First-principles data

## Pb3SnTe4 (Pm-3m), (210) surface, ending in Pb2Te2 over PbSnTe2, from the bulk band edges
HSE06 results
surface electron affinity: 3.6 eV

## FePO4 (C2221)
r2SCAN+U results
shear modulus: 17 GPa
Young's modulus: 31 GPa